| Formula | Symmetry | Method | Result |
|---|---|---|---|
| BaLaNi₃As₃O | #129 | r2SCAN | E_f -1.3 eV per atom |
| Mn4Zn3Al | Im-3m | r2SCAN | ρ_calc 6.42 g/cm³; atomisation energy per atom 2.74 eV per atom; electronic density of states at the Fermi level N(E_F) 0.515 per eV per atom |